Calculated properties

r2SCAN+rVV10 gives LaAgMgSe3 (Cmcm) a total spin moment per formula unit of 0.00 μB.
r2SCAN+rVV10 predicts that ZnK2O2 (No. 72) has a total spin moment per formula unit of 0.00 μB.
r2SCAN gives Be2EuGe2 (No. 129) a total spin moment per formula unit of 6.79 μB.
PBE gives Mo3VSTe7 (No. 156) (remark: another spin order may be lower) a total spin moment per formula unit of 0.90 μB.
WC predicts that AlPtRhMn (No. 216) (remark: another spin order may be lower) has a total spin moment per formula unit of 4.54 μB.
r2SCAN gives Hf2RbS4 (No. 11) a total spin moment per formula unit of 0.00 μB.
HSEsol predicts that CdMg4S5 (No. 12) has a total spin moment per formula unit of 0.00 μB.
PBE gives Ir3RuAcCa (No. 160) a total spin moment per formula unit of 0.00 μB.
r2SCAN+rVV10 gives BaPbF6 (barium hexafluoroplumbate) (No. 12) a total spin moment per formula unit of 0.00 μB.
r2SCAN gives PrAsTe (No. 62) (remark: 4f moments left out) a total spin moment per formula unit of 0.00 μB.
r2SCAN predicts that CoPtCsF5 (No. 74) has a total spin moment per formula unit of 0.00 μB.
r2SCAN+rVV10 predicts that Cu2ZnSiTe4 (I-4) has a total spin moment per formula unit of 0.00 μB.
r2SCAN+rVV10 gives Y4GeSe2 (No. 63) a total spin moment per formula unit of 0.00 μB.
r2SCAN+rVV10 gives Ag3Br2Cl4 (No. 12) a total spin moment per formula unit of 0.00 μB.
r2SCAN predicts that Ni9Ge (No. 65) (remark: the magnetic order is undecided) has a total spin moment per formula unit of 5.26 μB.
HSE06 predicts that Al4Ni2PtCo (No. 99) (remark: another spin order may be lower) has a total spin moment per formula unit of 1.42 μB.
PBE predicts that SnTe2O6 (No. 14) has a total spin moment per formula unit of 0.00 μB.
r2SCAN+rVV10 gives BiSb2Se4 (No. 63) a total spin moment per formula unit of 0.00 μB.
r2SCAN+rVV10 gives Pb2AlHf4N2 (No. 194) a total spin moment per formula unit of 0.00 μB.
r2SCAN predicts that In2Ni9V (No. 123) has a total spin moment per formula unit of 1.43 μB.
rev-vdW-DF2 gives WKN2 (No. 129) a total spin moment per formula unit of 0.00 μB.
r2SCAN predicts that CuAlF6 (R-3) has a total spin moment per formula unit of 2.0 μB.
SCAN+rVV10 predicts that Pt2Ni2Rh (No. 12) (remark: another spin order may be lower) has a total spin moment per formula unit of 3.20 μB.
optB86b-vdW predicts that δ-Pd2Al3 (P-3m1) has a total spin moment per formula unit of 0.00 μB.
WC predicts that Mn5Ge3 (No. 193) has a total spin moment per formula unit of 13.63 μB.
r2SCAN predicts that AlTaO4 (I41/a) has a total spin moment per formula unit of 0.00 μB.
r2SCAN+rVV10 predicts that PdPb2F6 (No. 64) has a total spin moment per formula unit of 0.00 μB.
r2SCAN+D4 predicts that VTeO4Cl (No. 4) has a total spin moment per formula unit of 0.00 μB.
r2SCAN gives SrCuC (P-1) (remark: the magnetic order is undecided) a total spin moment per formula unit of 0.05 μB.
HSE06 gives ZnFeBaF6 (No. 149) (remark: another spin order may be lower) a total spin moment per formula unit of 4.00 μB.
r2SCAN+U predicts that Cu2BiO4 (No. 82) has a total spin moment per formula unit of 0.00 μB.
r2SCAN gives AlCo4Nb2Si (No. 123) a total spin moment per formula unit of 4.98 μB.